Sr<sub>3</sub>B<sub>2</sub>S<sub>6</sub> (C2/m, #12)
functional: DFT-r2SCAN
cell volume (Z = 2): 527.1 Å³
volume per atom: 23.96 Å³

β-NiAs<sub>2</sub>
functional: DFT-PBEsol
unit cell volume (6 atoms): 96.06 Å³
volume per atom: 16.01 Å³

Au<sub>2</sub>AgSn<sub>2</sub> (P3m1, #156)
functional: BLYP
remark: doubtful: it relaxed to a cell whose proportions differ from the given one's by over 8%
cell volume V: 128.2 Å³
number of atoms in the cell: 5

La<sub>4</sub>Mg<sub>3</sub>Rh<sub>2</sub> (P2/m, #10)
functional: DFT-r2SCAN
cell volume (Z = 1): 251.3 Å³
volume per atom: 27.92 Å³

MnAuGe (F-43m, #216)
functional: DFT-r2SCAN
volume of the unit cell: 227.6 Å³
number of atoms in the cell: 12

Cs<sub>2</sub>LiLaCl<sub>6</sub> (I4/mmm, #139)
functional: DFT-PBE
cell volume V (Z = 2): 637.0 Å³
volume per atom: 31.85 Å³

Ta<sub>3</sub>Te<sub>2</sub> (I4/mmm, #139)
functional: rVV10
unit cell volume (10 atoms): 232.3 Å³

TiNbAl<sub>4</sub> (F-43m, #216)
functional: PET-MAD-S 1.6 (machine-learned potential)
volume of the conventional unit cell (24 atoms): 375.9 Å³
volume per atom: 15.66 Å³

LaSbO<sub>4</sub> (C2/c, #15)
functional: DFT-HSE06
volume of the unit cell: 332.9 Å³
number of atoms in the cell: 24

MgCdSn2O4 (Pmm2)
functional: r2SCAN+D3(BJ)
volume of the conventional unit cell: 133.8 Å³
number of atoms in the cell: 8

Sc<sub>4</sub>O<sub>3</sub> (I4/mmm, #139)
functional: OFR2
cell volume (14 atoms): 177.1 Å³

Sb<sub>7</sub>GaP<sub>4</sub>As<sub>4</sub> (Pmm2, #25)
functional: DFT-PBE
unit cell volume (Z = 1): 394.6 Å³

Pd<sub>10</sub>ZnCd (P4/mmm, #123)
functional: MACE-MPA-0 (machine-learned potential)
unit cell volume: 187.7 Å³
number of formula units Z: 1
volume per atom: 15.64 Å³

GaVSi22O48 (C2)
functional: DFT-r2SCAN
unit-cell volume (Z = 2): 1849 Å³

CdSc<sub>3</sub>(BO<sub>3</sub>)<sub>4</sub> (R32, #155)
functional: DFT-r2SCAN
unit cell volume (hexagonal axes): 652.2 Å³
number of atoms in the cell: 60

CoSbO4 (Cmmm)
functional: r2SCAN+U
unit cell volume: 121.7 Å³
number of formula units Z: 2